| compound | functional | unit-cell volume [Å³] | number of formula units Z |
|---|---|---|---|
| orthorhombic perovskite cesium europium tribromide | PBE | 830.8 | 4 |